When GeSi2As3 (space group C2/m) is calculated with r2SCAN+rVV10, the Cv (T = 50 K) is 34.8 J/(mol K), the Cv (T = 100 K) is 74.4 J/(mol K), the Cv (T = 200 K) is 116.4 J/(mol K), the Cv (T = 298 K) is 132.0 J/(mol K), the Cv (T = 600 K) is 144.6 J/(mol K) and the Cv (T = 1000 K) is 147.6 J/(mol K).